Rh4PtAl5 (P4/mmm, No. 123)
functional: DFT-r2SCAN
nearest-neighbour bond length d(Rh–Al): 2.57 Å
nearest-neighbour bond length d(Pt–Al): 2.62 Å

chalcopyrite AgGaSe2 (I-42d)
functional: DFT-r2SCAN
static εr: 10.6
expt.: static permittivity = 12 (single crystal, along c, unclamped)

BaCuPO4 (I-4, No. 82)
functional: SevenNet-l3i5 (machine-learned potential)
frequency of the lowest Γ-point optical mode (negative values denote imaginary frequencies): -89.52 1/cm

Ti6AuGa (Pm-3, No. 200)
functional: r2SCAN+rVV10
heat of formation: -0.37 eV atom⁻¹